According to r2SCAN, Sm₂EuBeO₅ (space group P2₁/c) has a conduction-band effective mass along b of 0.83 m₀, an electron effective mass at 11° from [101] of 0.89 m₀ and an electron effective mass at 26° from [101̄] of 0.98 m₀.
According to rVV10, C18H4I4N4S4 (space group P-1) (at 2 GPa) (remark: doubtful: the cell isn't fully relaxed) has an electron effective mass of 1.08 m₀.
At the r2SCAN level, Pt4SeS3 (space group P-4m2) (at 300 K) shows a lattice thermal conductivity κL in the a direction of 50 W m-1 K-1, a LTC along the b-axis of 50 W m-1 K-1 and a LTC along the c-axis of 36 W m-1 K-1.
According to HSE06, K₃YBi₂Se₆ (space group C2/m) has a calculated band-gap energy of 2.48 eV.
At the r2SCAN level, TaNb₂Rh (space group Ama2) shows a CIE 1976 lightness of 85, a CIELAB a* of -2, a CIELAB yellow-blue coordinate b* of 0.00 and a C* of 2.
According to r2SCAN, Cs2ZnPdF6 (space group Fm-3m) has an electron occupation of the 2p subshell per fluorine atom of 5.8 and a F 2p-band center vs. VBM (occupied states) of -3.13 eV.
According to r²SCAN+rVV10, a TiAl₃(001)/K₂Se₃(010) stack (remark: this method failed a lab check: work of separation) has a work of separation per unit area of 2.25 J/m^2.
According to r2SCAN, NiRhZnSn (space group F4̄3m) has a Ni 3d partial density of states at the Fermi level per eV per Ni atom of 0.80, a Rh 4d partial density of states at the Fermi level per eV per Rh atom of 0.79, a Zn 3d partial density of states at the Fermi level per eV per Zn atom of 0.010, a Sn 5s partial density of states at the Fermi level per eV per Sn atom of 0.052 and a Sn 5p partial density of states at the Fermi level per eV per Sn atom of 0.45.
According to HSE06, N on S's site in Sr6SeS5 (space group C2/m) (site 4h at 0 0.17 0.5) (remark: further charges may be stable) has an ε(2+/0) − Ev of 0.80 eV, an Ec − ε(2+/0) of 2.55 eV, an ε(0/1−) − Ev of 1.78 eV and an Ec − ε(0/1−) of 1.58 eV.
According to r²SCAN with HSE06's shift, Si₂₅As₃₂Te₄₃ glass (remark: a learned potential made the glass) has a refractive index (1550 nm) of 3.528.
At the r²SCAN with HSE06 band edges level, a copper substitutional on magnesium (CuMg) in cubic Mg₃P₂ shows a zero-phonon line energy E_ZPL for capture of an electron by the defect with charge 0 of 1.28 eV, a lattice relaxation energy for electron capture by the 0 charge state of 0.25 eV, an average phonon energy for electron capture in charge state 0 of 38 meV, a lower-bound estimate of the Huang–Rhys parameter S for electron trapping in charge state 0 of 6.5, a classical barrier for nonradiative electron capture in the 0 charge state of 1.07 eV and a PL peak position for radiative electron capture by the 0 charge state of 1.03 eV.
According to r2SCAN, TmCuGe (space group P6₃/mmc) has a mean Bader charge on thulium atoms of 1.66 e, a mean Bader charge on copper atoms of -0.48 e and a mean Bader charge on germanium atoms of -1.18 e.
At the r2SCAN level, ZnSiO₂ (space group P1) shows a formation energy per atom of -2.24 eV atom⁻¹.
According to rMS-RPBEl, IrAgPtNiAl₄ (space group Pmmm) (remark: doubtful: it includes the strain energy of another functional's geometry) has a formation energy per atom of -0.67 eV atom⁻¹.
At the r²SCAN+rVV10 shifted to the HSE06 gap level, TiTeSe₄ (space group Imma) shows a calculated absorption onset relative to the band gap of 0.34 eV, a photon energy hν at the 10 per micron onset of direct absorption of 1.10 eV, an α at 589 nm (direct transitions only) of 30 per μm and an ideal solar cell efficiency for a 0.5 μm thick absorber with direct absorption only of 11.7 %.
At the r²SCAN with spin–orbit coupling level, electrons in LaAg2BiS4 (space group P2/m) (remark: The undoped crystal's own electrons and holes change the coefficient by 10 μV/K or more up to 10¹⁹ per cm³ at 900 K, and the second set's often at heavier doping and lower temperature too. Those values hang on the gap, and on giving electrons and holes the same relaxation time. r2SCAN usually makes a gap too narrow. HSE06 gives these bands a gap of 1.05 eV) shows a S at carrier concentration 1e+18 cm⁻³ and T = 600 K of -556 uV/K, a S at carrier concentration 1e+19 cm⁻³ and T = 600 K of -364 uV/K, a S at carrier concentration 1e+20 cm⁻³ and T = 600 K of -184 uV/K and a S at carrier concentration 1e+21 cm⁻³ and T = 600 K of -54 uV/K.
According to r²SCAN+rVV10, AuIrF₆ (space group P1̄) has a distance to the convex hull of 41 meV per atom, a cohesive energy (E_coh) of 3.49 eV atom⁻¹, a density ρ of 7.67 g cm⁻³ and a spin-orbit-corrected formation energy per atom of -1.417 eV atom⁻¹.
According to r2SCAN, the (111) Cs₂NaGdI₆ surface (space group Fm3̄m) has a surface energy of 0.14 J/m^2.
At the r²SCAN+rVV10 level, S (space group R3̄) shows a formation energy per atom of 0.04 eV atom⁻¹. Experiment gives S (monoclinic, P21/c) a formation enthalpy of 0.3 kJ/mol (298 K, relative to rhombic S).
According to HSE06, FeIr₄Cd₃ (space group P4/mmm) has an average volume per atom of 15.7 Å³ per atom.
At the r2SCAN level, Cu₃O₂(BO₃) (space group P2₁/c) shows a me* (DOS) of 7.9 m₀, a CB effective density of states at 300 K of 5.6e+20 per cm³, a spacing of the two lowest conduction bands in the spin channel of the CBM of 0.19 eV, a mh of 2.8 m₀, a density of states effective mass of holes of 3.5 m₀ and an effective density of states for holes at T = 300 K of 1.6e+20 per cm³.
At the r²SCAN+rVV10 level, VO₃ (space group C2/m) shows a mean Bader charge on vanadium atoms of 2.29 e and a mean Bader charge on oxygen atoms of -0.76 e.
According to r2SCAN, CdSnGeAsP (space group P1) has a Cd 4d partial density of states at the Fermi level per eV per Cd atom of 0.001, a Sn 5s partial density of states at the Fermi level per eV per Sn atom of 0.010, a Sn 5p partial density of states at the Fermi level per eV per Sn atom of 0.025, a Ge 4s partial density of states at the Fermi level per eV per Ge atom of 0.016, a Ge 4p partial density of states at the Fermi level per eV per Ge atom of 0.019 and an As 4s partial density of states at the Fermi level per eV per As atom of 0.011.
At the r2SCAN level, BaIrAl3 (space group Imma) shows a Vzz at the Ba nucleus of 5.78 ×10²¹ V/m², an asymmetry parameter of the electric field gradient at Ba of 0.48, a magnitude of e²qQ/h at the Ba site of 33.0 MHz and a highest NQR transition frequency for Ba of 17.1 MHz.